Simulation summary

HoY₃Fe₄Ge₈O₂₈ in P1, Mg at an interstitial site | r2SCAN+U (remark: with one Fe atom pushed out of its site, with the framework broken) | binding energy Eb of one inserted Mg atom 2.33 eV